First-principles data

We ran PBE+D3 on tetragonal FeTe [P4/nmm] and found that its spin moment at the Fe site is 2.01 μB. Experimentally, it has an ordered moment of 2.3 μB (for Fe, approximate). We ran LDA on ilmenite (FeTiO3) and found that its spin moment at the Fe site is 3.24 μB. When it is measured, the ordered moment is 4 μB (for Fe, approximate, neutron diffraction).